Zr8Co3Zn (space group C222, no. 21) | r2SCAN meta-GGA | theoretical band gap 0.00 eV